[a fit to the RPA's screening (on r²SCAN's bands)] Al3O3N in R-3m: inverse range of the screening = 1.47 Å⁻¹
[r2SCAN] LaPdZn in P6₃/mmc, hexagonal: mean Bader basin volume (La) = 22.7 Å³, mean Bader basin volume (Pd) = 26.1 Å³, mean Bader basin volume (Zn) = 18.8 Å³
[r²SCAN+rVV10] GeIBr in P3m1, trigonal: layer thickness between outermost nuclei = 3.35 Å, layer strain when freed = 0.0 %, layer spacing in the crystal = 6.58 Å, shortest contact between layers = 4.01 Å
[r2SCAN] AgBiIn₄S₈ in R3m, rhombohedral: electron Frohlich coupling = 0.668, electron polaron binding = 22 meV, electron polaron mass = 0.27 m_e, hole Frohlich coupling = 1.88, hole polaron binding = 65 meV, hole polaron mass = 2.4 m_e
[r2SCAN] InTiO in P4/nmm, tetragonal: energy of formation = -1.54 eV per atom
[r²SCAN+rVV10 with HSE06 band edges] P63mc GaN(10-10) on P63/mmc GaS(0001): valence offset (film less substrate) = -0.29 eV, conduction offset (film less substrate) = 0.63 eV
[r2SCAN] Mg₂PdAu₂ in C2/m, monoclinic: quadrupole coupling size (Pd) = 99.3 MHz, highest NQR line (Pd) = 29.8 MHz
[r2SCAN] Ag₂CuZnCl₆ in P1, triclinic: electron mass (at 3° from the normal to the bc plane) = 3.6 m_e, electron mass (at 6° from b) = 4.9 m_e, electron mass (at 16° from the normal to the ab plane) = 22 m_e
[r²SCAN+rVV10] SnPtS₂Se₂ in P-6m2, hexagonal: lowest optical phonon at the zone centre (negative if imaginary) = -57.03 cm⁻¹
[r2SCAN] NbAuAl in I4mm: states at the Fermi level = 0.60 per eV per atom
[r2SCAN] Hf₇Sb₂As₂ in Imm2, orthorhombic: plasma frequency = 2.91 eV, rms Fermi velocity = 3.23 ×10⁵ m/s, resistivity times mean free path = 20.0 ×10⁻¹⁶ Ω m², lowest plasma frequency = 2.39 eV, highest plasma frequency = 3.50 eV, resistivity times mean free path along best axis = 14.2 ×10⁻¹⁶ Ω m²
[r²SCAN+rVV10] non-crystalline 29Ta₂O₅–23.7Al₂O₃–47.3HfO₂ (mol%) (remark: a learned potential made the glass; this method failed its lab check; its conductivities tend to be low): Allen-Feldman thermal conductivity (600 K) = 0.897 W/(m K)
[r2SCAN] double perovskite Ba₂HoSbO₆: mean Bader basin volume (Ba) = 22.7 Å³, mean Bader basin volume (Ho) = 12.3 Å³, mean Bader basin volume (Sb) = 8.7 Å³, mean Bader basin volume (O) = 13.7 Å³
[r2SCAN] PbUZrO₆ in P-31c, trigonal: electron mass (in the ab plane) = 44 m_e
[r2SCAN] ScMnRhPt in F-43m, cubic: interband ε2 (3 eV) = 10, interband ε2 (5 eV) = 10
[r2SCAN] Sc2TiO5 in Cmc21, at 300 K: frequency below which heat is carried (50%) = 79 cm-1, frequency below which heat is carried (90%) = 249 cm-1